DFT results

monoclinic SnPbYI7 (space group Cm)
functional: PET-OMAD-S (machine-learned potential)
lowest q = 0 optical phonon frequency ν_opt (minus sign if imaginary): 14.92 cm-1